Simulation summary

At the r²SCAN+U+rVV10 and HSE06 level, K2MoOCl5 (Pnma) shows an εs of 7. At the r²SCAN level, ErMnGe (Pnma) shows an Er-5d N(EF) per eV per Er atom of 1.03, a Mn-3d N(EF) per eV per Mn atom of 0.86, a Ge-4s N(EF) per eV per Ge atom of 0.012 and a Ge-4p N(EF) per eV per Ge atom of 0.17. According to SCAN+rVV10, LaIrAl5 (P4/mmm) has an E_form of -0.7 eV atom⁻¹. According to r²SCAN, BaYPt2P2 (P-3m1) has a reflectance trough wavelength of 420 nm and a reflectance at the dip minimum of 22 %.